Compound & Space group & Case & Functional & Remark & Result \\
\hline
RbErMgBr6 & P312 & gap: HSE06, wavelength: 589, thickness: 500 & an independent-particle absorption spectrum (r2SCAN+rVV10, shifted to HSE06's gap) & 4f levels left out & computed absorption onset relative to the band gap 0.02 eV; index of refraction at 589 nm 1.74; birefringence value (Δn) at λ = 589 nm 0.011 \\
CoTc2O8 & P-3m1 & - & r2SCAN+U+rVV10 & - & m_n* parallel to the (001) plane 5.2 m₀; electron effective mass along the c axis 25 m₀ \\
YWN3 & P21/m & interstitial Y (Y_{i}), in equilibrium with the host's decomposition products & r2SCAN with HSE06 band edges & - & E_f(q = +3, E_F = E_VBM) -2.22 eV; E_f(q = +2, E_F = E_VBM) -0.47 eV; E_f(q = +1, E_F = E_VBM) 1.60 eV; E_f(q = 0, E_F = E_VBM) 3.68 eV \\
half-Heusler magnesium silver antimonide & - & - & r2SCAN+rVV10 & - & ⟨q_Bader⟩(Mg) 1.61 e; ⟨q_Bader⟩(Ag) -0.86 e; ⟨q_Bader⟩(Sb) -0.75 e \\
CaLa2As2 & P4/mbm & - & r2SCAN+rVV10 & - & La 5d orbital occupancy per atom 2.2; La 4f orbital occupancy per atom 0.2; La 4f-band center vs. E_F (occupied states) -1.87 eV; As 4s orbital occupancy per atom 1.5; As 4s-band center vs. E_F (occupied states) -10.56 eV; As 4p orbital occupancy per atom 4.0 \\
MgFe5 & F-43m & - & DFT (r2SCAN) & - & mean Mg Bader volume 5.4 Å^3; mean Fe Bader volume 14.8 Å^3 \\
Ca2Pt2In & C2/c & substitutional Ni impurity at the Pt site (NiPt), 25% Ni-doped & DFT (LDA) & - & density of states within about 0.4 eV of the Fermi energy 0.441 states/eV per atom \\
BaAl2Sb2O7 & R32 & substitutional Si impurity at the Al site (SiAl) & r2SCAN with HSE06 band edges & - & number of unpaired spins in charge state +1 0.00; number of unpaired spins in charge state 0 1; number of unpaired spins in charge state -1 0.00 \\
PbCd2Te3 & P3m1 & - & PBEsol+D3 & - & computed energy band gap 0.81 eV \\
YSc2Hf3N6 & C2/m & - & DFT (r2SCAN) & - & total DOS at the Fermi energy calculated with SOC 0.22 per eV per atom; cohesive energy including spin-orbit coupling 6.95 eV atom⁻¹ \\
amorphous Ga20Ge18S50Se12 & - & - & r2SCAN+rVV10 & a learned potential made the glass; this method failed its lab check; its conductivities tend to be low & 600 K thermal conductivity by the Allen-Feldman (AF) method 0.246 W m-1 K-1 \\
C12H20AuF6N4Sb & P-1 & - & r2SCAN+rVV10 shifted to the HSE06 gap & - & n (λ = 589 nm, E at 17° to a) 1.54; refractive index (589 nm, 15° from c) 1.74; real part of the refractive index at 589 nm with the electric field 31° off the b axis 1.76 \\
Na2Cr2O7 (sodium dichromate(VI)) & P-1 & - & DFT (r2SCAN) & - & conduction-band density-of-states effective mass 7.8 m₀; effective density of states in the conduction band at 300 K 5.4e+20 cm^-3; gap to the next-higher conduction band 0.02 eV; hole effective mass 16 m₀; m*_DOS,h 11 m₀; N_v at 300 K 9e+20 cm^-3 \\
Rb2Li2ThO4 & C2/m & - & DFT (PBEsol) & doubtful & direction-averaged hole mass m_h (harmonic mean) 3.434 m₀ \\
SnOF2 & Immm & - & hybrid DFT (HSE06) & - & net magnetic moment μ 0.00 μ_B/atom \\
Ba2Au6ZnAl & R-3m & - & DFT (r2SCAN) & metallic, and in good metals electrons carry most of the heat & Pugh ratio (K/G) 3.83; longitudinal wave velocity 2.96 km/s; shear sound velocity 1.30 km/s; average sound velocity 1.47 km/s; characteristic Debye temperature Θ 151 K; κ_min 0.37 W m-1 K-1 \\